First-principles data

Crystal & Symmetry & Theory & Vibrational free energy (50 K) [meV/atom] & Vibrational free energy (100 K) [meV/atom] & Vibrational free energy (200 K) [meV/atom] & Vibrational free energy (298 K) [meV/atom] & Vibrational free energy (600 K) [meV/atom] & Vibrational free energy (1000 K) [meV/atom] \\
\hline
Ta3Sb & Pm-3n & r2SCAN & 26 & 22 & 1 & -32 & -175 & -424 \\